First-principles data

DFT-PBEsol run on Y2BaSeS2 in C2/m finished: unit-cell volume (24 atoms) = 580.4 Å³, volume per atom = 24.18 Å³
rVV10+SOC run on L10 CuAu in P4/mmm finished: unit-cell volume = 30.53 Å³, number of formula units Z = 1, volume per atom = 15.26 Å³